Calculated properties

* YTiNbO6 (P21/c): r²SCAN volume 11.7 Å³/atom
* Rh2O3(II)-type In₂O₃: GW (G0W0@r2SCAN) calculated band gap 2.68 eV; vs measured: In2O3 (cubic, Ia-3): band gap = 2.8 eV (direct)
* TaNi₂Se₂ (Pnma): r2SCAN+rVV10 barrier to sliding 1.68 meV/Å², barrier to sliding, at the harder gap if there are two 1.68 meV/Å²
* IrP₃O₉ (P1̄), V_{O}, Wyckoff site 2i, x = 0.33, y = 0.88, z = 0.07: r2SCAN with HSE06 band edges (remark: further charges may be stable) unpaired electrons (charge 0) 0.00, unpaired electrons (charge -1) 1
* pseudobrookite MgTi₂O₅, hole transport: r2SCAN + spin-orbit coupling Seebeck coefficient at 300 K (doping 1e+18 per cm³) 707 μV/K, Seebeck coefficient at 300 K (doping 1e+19 per cm³) 510 μV/K, Seebeck coefficient at 300 K (doping 1e+20 per cm³) 322 μV/K, Seebeck coefficient at 300 K (doping 1e+21 per cm³) 171 μV/K
* Ce₄OS₄Cl₂ (Cmc2₁): r²SCAN mean Bader basin volume (Ce) 19.5 Å³, mean Bader basin volume (O) 13.0 Å³, mean Bader basin volume (S) 27.8 Å³, mean Bader basin volume (Cl) 28.4 Å³
* Rb₂MoS₄ (Pnma): HSE06 calculated least direct gap 2.29 eV, calculated band gap with spin-orbit coupling 2.29 eV
* SrMg₄In₁₅ (P4/mmm): r²SCAN interband ε2 (0.5 eV) 168, interband ε2 (0.75 eV) 148, interband ε2 (1 eV) 85, interband ε2 (1.25 eV) 50, interband ε2 (1.5 eV) 30, interband ε2 (2 eV) 14
* CaSn₂Bi (P4/mmm): r2SCAN+rVV10 shear modulus 15.2 GPa, Young's modulus 41.3 GPa, Poisson ratio 0.36, density 7.29 g/cm³, hydrostatic bulk modulus 49.6 GPa, universal anisotropy index 0.81
* wurtzite GaN (P6₃mc), Nᵢ: HSE06 zero phonon line (hole capture at charge 0) 2.00 eV, relaxation energy (hole capture at charge 0) 1.00 eV, mean phonon energy (hole capture at charge 0) 94 meV, classical barrier to nonradiative capture (hole capture at charge 0) 0.25 eV, emission peak if radiative (hole capture at charge 0) 0.99 eV, emission width at 300 K (hole capture at charge 0) 0.74 eV
* InTeSe₃ (P2₁/m), hole transport: r2SCAN + spin-orbit coupling (remark: The undoped crystal's own electrons and holes change the coefficient by 10 μV/K or more up to 10²¹ per cm³ at 300 K, up to 10²¹ at 600 K and up to 10²¹ at 900 K, and the second set's often at heavier doping and lower temperature too. Those values hang on the overlap, and on giving electrons and holes the same relaxation time. r2SCAN can close a real gap. HSE06 gives these bands no gap) Seebeck coefficient at 600 K (doping 1e+18 per cm³) 12 μV/K, Seebeck coefficient at 600 K (doping 1e+19 per cm³) 13 μV/K, Seebeck coefficient at 600 K (doping 1e+20 per cm³) 16 μV/K, Seebeck coefficient at 600 K (doping 1e+21 per cm³) 37 μV/K
* Cs2Rb2BeAsP (R3m), +1.5% biaxial strain in the (0001) plane: r²SCAN (remark: doubtful) static permittivity 8.7
* Hf₂N₂Se (Immm): HSE06 calculated least direct gap 2.94 eV, calculated band gap with spin-orbit coupling 2.92 eV, calculated least direct gap with spin-orbit coupling 2.92 eV
* YCrTeO6 (P-31c), (0001) surface, ending in half a plane of Y over 3 O, from the bulk band edges: r2SCAN+U surface ionization energy 7.04 eV
* BiTeBr (P6₃mc): r2SCAN+rVV10 shifted to the HSE06 gap refractive index at 589 nm (across c) 3.90, refractive index at 589 nm (along c) 3.40
* VClBr₃ (Pmn2₁): rVV10 lowest optical phonon at the zone centre (negative if imaginary) 21.04 cm⁻¹
* RbNa2Hg2Br7 (Imm2): r2SCAN+rVV10 quadrupole coupling size (Na) 1.61 MHz, highest NQR line (Na) 0.903 MHz
* Ti₃Al (I4/mmm): r²SCAN resistivity times mean free path along worst axis 38.4 ×10⁻¹⁶ Ω m²
* CaNi₂Al₄ (Pnma): r²SCAN nearest neighbours (Ni–Al) 2.41 Å, nearest neighbours (Ca–Al) 2.95 Å
* LiAu₂ZnAl (P3m1): SevenNet-0 (machine-learned potential) lowest optical phonon at the zone centre (negative if imaginary) 47.39 cm⁻¹
* La5O4F7 (C2): r²SCAN nearest neighbours (La–O) 2.34 Å, nearest neighbours (La–F) 2.43 Å
* SrZrO₃(010) (Pnma) with a Co₂MnGe(100) (Fm3̄m) overlayer: r2SCAN+rVV10 shortest distance across 1.92 Å, interface dipole 1.07 eV
* Mn₆CoNi (P6̄m2): rev-vdW-DF2 calculated band gap 0.00 eV
* Ca₅Cr₃O₁₃ (P1): r2SCAN+U electron density of states mass 11 m_e, effective density of conduction states at 300 K 8.6e+20 per cm³, distance to the next conduction band of its spin 0.00 eV, distance to the conduction bottom of the other spin 0.09 eV, hole mass 25 m_e, hole density of states mass 12 m_e